First-principles data

Task: estimate the r2SCAN+rVV10 result for Al7Te10 in R32.
Answer: magnetic moment 0.00 μB/formula unit

Q: What does r2SCAN give for BaZr4NbRu2Bi in P4/nmm?
A: The magnetic moment is 0.00 μB/formula unit.

Q: What does r2SCAN+U give for BeMnSi2O6 in C2/c?
A: The magnetic moment is 0.00 μB/formula unit.

Task: estimate the PBE result for NiMg3YSi2 in #129.
Answer: magnetic moment 0.00 μB/formula unit

Task: estimate the PBEsol result for MoNaCs2F6 in #225.
Answer: magnetic moment 0.00 μB/formula unit

Q: What does r2SCAN give for Li8TaNb7O24 in R3?
A: The magnetic moment is 0.00 μB/formula unit.

Q: What does RS-DDH give for Mn2PbCl6 in #162 (remark: other calculations of this phase find no net moment)?
A: The magnetic moment is 10.00 μB/formula unit.

Task: estimate the r2SCAN+rVV10 result for Si2Sb2Te in #11.
Answer: magnetic moment 0.00 μB/formula unit

Task: estimate the r2SCAN+U result for CoZnCa4Si4O14 in #81.
Answer: magnetic moment 3.00 μB/formula unit

Task: estimate the r2SCAN result for Ca2MnCu3Ge4 in P-4m2.
Answer: magnetic moment 3.25 μB/formula unit

Q: What does PBE give for Ni3Pt3FeCr in #115 (remark: another spin order may be lower)?
A: The magnetic moment is 8.27 μB/formula unit.

Task: estimate the r2SCAN result for MoWCo3Pt4 in Cm (remark: another spin order may be lower).
Answer: magnetic moment 3.84 μB/formula unit

Task: estimate the r2SCAN result for LuLi3F6 in #146.
Answer: magnetic moment 0.00 μB/formula unit

Q: What does r2SCAN give for Nb2SrKO6F in #74?
A: The magnetic moment is 0.00 μB/formula unit.

Task: estimate the r2SCAN result for Ga2Ti3B4 in #164.
Answer: magnetic moment 0.00 μB/formula unit

Task: estimate the WC result for KRbCoF6 in F-43m (remark: doubtful: the run may have ended in a false, metastable or unconverged electronic or spin state; another spin order may be lower).
Answer: magnetic moment 4.26 μB/formula unit

Task: estimate the WC result for CuLi2O2 in #71 (remark: doubtful: a missing or small moment may come from starting with too little spin, or none).
Answer: magnetic moment 0.00 μB/formula unit

Task: estimate the r2SCAN result for VC in #187 (remark: another spin order may be lower).
Answer: magnetic moment 0.81 μB/formula unit

Task: estimate the r2SCAN+rVV10 result for ZrBi2S5 in #12.
Answer: magnetic moment 0.00 μB/formula unit

Q: What does PBEsol give for MnGaAl2 in I4/mmm (remark: other calculations of this phase find no net moment)?
A: The magnetic moment is 1.82 μB/formula unit.

Task: estimate the r2SCAN+rVV10 result for MnGeTe3 in #148.
Answer: magnetic moment 4.0 μB/formula unit

Task: estimate the r2SCAN result for AlZnIr2Co2Hf2 in #115.
Answer: magnetic moment 0.00 μB/formula unit

Q: What does r2SCAN+U give for NiBe3KF9 in #188?
A: The magnetic moment is 0.00 μB/formula unit.

Task: estimate the r2SCAN result for Pt2MnSc in #123.
Answer: magnetic moment 0.00 μB/formula unit